At the r2SCAN level, tetragonal Li$_2$BeTiO$_4$ [I$\bar{4}$] shows an effective mass of conduction electrons within the a–b plane of 23 m₀ and an effective electron mass in the c direction of 14 m₀. At the r2SCAN level, Ca4Cu5O10 [Cmme] shows a b-axis electron effective mass of 1.1 m₀, an electron effective mass along a of 3.3 m₀ and an effective electron mass in the c direction of 16 m₀.